Simulation summary

[PET-OMat-S (machine-learned potential)] CaZn5Se6 (C2/m): unit cell volume (Z = 2) = 512.3 Å³
[r2SCAN] PbGe3C (Imm2): unit cell volume = 392.9 Å³, number of formula units Z = 4, volume per atom = 19.65 Å³
[r2SCAN] AgSn2As2 (R-3m): unit cell volume (hexagonal axes) = 368.9 Å³, number of formula units Z = 3
[r2SCAN] TcCu48Ge7 (Pmm2): unit cell volume = 670.3 Å³, number of atoms in the cell = 56, volume per atom = 11.97 Å³
[LDA] InAlTe3 (Cc): unit cell volume = 642.6 Å³, number of atoms in the cell = 20
[WC] AgGaGeSe4 (I-4): unit cell volume (14 atoms) = 341.2 Å³
[LDA] Cd4SSeTe2 (Pm): unit cell volume = 237.1 Å³, number of formula units Z = 1, volume per atom = 29.64 Å³
[r2SCAN+rVV10] Rb4PdC16Cl6 (Cm): unit cell volume (108 atoms) = 1969 Å³
[HSEsol] Ni2Si (I4/mmm): unit cell volume = 70.44 Å³, number of atoms in the cell = 6
[r2SCAN] W6RuC7 (P63/mmc): unit cell volume (28 atoms) = 289.2 Å³
[r2SCAN+rVV10] In2Se3 (P-3m1): unit cell volume = 129.7 Å³, number of formula units Z = 1, volume per atom = 25.94 Å³
[PBEsol] WMoRuPt (Pmmm): unit cell volume = 58.67 Å³, number of formula units Z = 1, volume per atom = 14.67 Å³
[PBEsol] LiIrGe2O6 (R3): unit cell volume (hexagonal axes, 30 atoms) = 290.9 Å³
[r2SCAN+rVV10] Ba2YMg2Bi4 (C2/m): unit cell volume (Z = 2) = 604.4 Å³
[r2SCAN] Zr2Cu4Ga (R-3m): unit cell volume (hexagonal axes, Z = 3) = 321.3 Å³, volume per atom = 15.30 Å³
[r2SCAN+D4] Nb2CSe2 (P-3m1): unit cell volume = 87.60 Å³, number of formula units Z = 1